Computed values

crystal	symmetry	theory	net moment [μB/formula unit]
K₂Y₂FeO₅	P1	r2SCAN+U	0.00